First-principles data

r2SCAN+rVV10 gives monoclinic SiTeS [P2_1/c, No. 14] a unit cell volume of 699.4 Å³, a number of formula units Z of 8 and a volume per atom of 29.14 Å³.

DFT-r2SCAN predicts that hcp Pt [P63/mmc] has a unit cell volume (2 atoms) of 31.03 Å³.

PET-OMat-S (machine-learned potential) predicts that triclinic TaV5Nb [P-1, No. 2] has a unit cell volume of 209.5 Å³ and a number of atoms in the cell of 14.

DFT-r2SCAN predicts that Bi3ScO6 [R-3] has a unit cell volume (hexagonal axes, 60 atoms) of 963.0 Å³.

DFT-r2SCAN predicts that NbNiB3 [Cmcm] has a unit cell volume (20 atoms) of 176.4 Å³.

AM05 gives orthorhombic CsRbSrH4 [Cmcm, No. 63] a unit cell volume of 712.6 Å³ and a number of formula units Z of 4.

DFT-PBEsol gives tetragonal Hf2WSi2 [P4/mbm, No. 127] a unit cell volume (Z = 2) of 162.6 Å³ and a volume per atom of 16.26 Å³.

DFT-r2SCAN predicts that orthorhombic Fe19Ga3GeTe4 [Pmm2, No. 25] has a unit cell volume of 408.0 Å³, a number of atoms in the cell of 27 and a volume per atom of 15.11 Å³.

r2SCAN+SOC gives tetragonal ZrAu4 [I4/m, No. 87] a unit cell volume of 179.0 Å³ and a number of formula units Z of 2.

HSE12 gives tetragonal V8Au [I4/mmm, No. 139] a unit cell volume (Z = 2) of 240.9 Å³ and a volume per atom of 13.38 Å³.

r2SCAN+U gives triclinic Ca2Ti5O9 [P-1, No. 2] a unit cell volume of 354.9 Å³, a number of atoms in the cell of 32 and a volume per atom of 11.09 Å³.

DFT-r2SCAN gives β-Ag2Te [P21/c] a unit cell volume of 276.6 Å³ and a number of atoms in the cell of 12.